First-principles data

Q: What does r2SCAN+SOC give for monoclinic SnAg2MgSe3Te (Cm)?
A: The volume of the conventional unit cell is 461.7 Å³, the number of atoms in the cell is 16 and the volume per atom is 28.86 Å³.

Q: What does HSE06 give for trigonal V2Ti4C3 (P31m)?
A: The volume of the conventional unit cell is 108.2 Å³ and the number of formula units Z is 1.

Task: estimate the r2SCAN result for monoclinic Li2C2O4 (P21/c).
Answer: volume of the conventional unit cell 153.9 Å³, number of atoms in the cell 16 and volume per atom 9.620 Å³

Task: estimate the r2SCAN result for rhombohedral BiNaTeS (R3m).
Answer: volume of the conventional unit cell (hexagonal axes) 338.0 Å³, number of formula units Z 3 and volume per atom 28.17 Å³

Q: What does PBEsol give for KMn2Cl7 (Cmmm) (remark: not the ground state)?
A: The volume of the conventional unit cell (Z = 2) is 522.7 Å³ and the volume per atom is 26.13 Å³.

Q: What does r2SCAN+rVV10 give for trigonal AlBaGeF (P3m1)?
A: The volume of the conventional unit cell is 90.44 Å³ and the number of formula units Z is 1.

Q: What does r2SCAN give for tetragonal ZnCaGe2N4 (I-4)?
A: The volume of the conventional unit cell (16 atoms) is 198.7 Å³ and the volume per atom is 12.42 Å³.

Q: What does r2SCAN give for hexagonal ZrHfCTe (P63mc)?
A: The volume of the conventional unit cell (Z = 2) is 143.2 Å³ and the volume per atom is 17.90 Å³.

Q: What does r2SCAN give for WB2 (R-3m)?
A: The volume of the conventional unit cell (hexagonal axes) is 85.86 Å³ and the number of formula units Z is 3.

Task: estimate the PET-MAD-S 1.6+D3(BJ) (machine-learned potential) result for rhombohedral Ga2TeSe (R3m).
Answer: volume of the conventional unit cell (hexagonal axes) 325.7 Å³ and number of formula units Z 3

Task: estimate the PBEsol result for RuFe2Ni (P4/mmm).
Answer: volume of the conventional unit cell 46.20 Å³ and number of formula units Z 1

Q: What does r2SCAN+U give for tetragonal Sc2CoO4 (P4122)?
A: The volume of the conventional unit cell is 332.4 Å³ and the number of atoms in the cell is 28.

Q: What does HSE06 give for orthorhombic SnMgSr (Pnma)?
A: The volume of the conventional unit cell is 355.4 Å³ and the number of formula units Z is 4.

Task: estimate the r2SCAN result for trigonal HgSnS2 (P-3m1).
Answer: volume of the conventional unit cell (Z = 1) 106.8 Å³

Task: estimate the r2SCANh result for monoclinic Ag2TeS3 (Cc).
Answer: volume of the conventional unit cell 569.8 Å³ and number of formula units Z 4

Q: What does r2SCAN+rVV10 give for orthorhombic SiO2 (I222)?
A: The volume of the conventional unit cell (Z = 36) is 2007 Å³.

Q: What does r2SCAN give for tetragonal Ga2FeSe4 (P-42m) (remark: not the ground state)?
A: The volume of the conventional unit cell (7 atoms) is 169.7 Å³ and the volume per atom is 24.24 Å³.

Q: What does PW91 give for zinc-blende SiGe?
A: The volume of the conventional unit cell (8 atoms) is 177.0 Å³.

Q: What does PBEsol give for rhombohedral Pd8PtLa3 (R-3m)?
A: The volume of the conventional unit cell (hexagonal axes, 36 atoms) is 671.0 Å³.

Task: estimate the r2SCAN+U result for rhombohedral TiCr2NiO6 (R3).
Answer: volume of the conventional unit cell (hexagonal axes) 297.3 Å³, number of formula units Z 3 and volume per atom 9.910 Å³

Task: estimate the PBEsol result for orthorhombic HgMg2 (Pnma).
Answer: volume of the conventional unit cell 249.1 Å³, number of atoms in the cell 12 and volume per atom 20.76 Å³

Q: What does TPSS give for cubic GaSr3O (Pm-3m)?
A: The volume of the conventional unit cell is 136.0 Å³ and the number of formula units Z is 1.

Q: What does r2SCAN give for β′-RuNb?
A: The volume of the conventional unit cell (2 atoms) is 31.56 Å³ and the volume per atom is 15.78 Å³.

Q: What does r2SCAN give for orthorhombic CdPd2Ba (Pmmn)?
A: The volume of the conventional unit cell is 204.6 Å³, the number of atoms in the cell is 8 and the volume per atom is 25.58 Å³.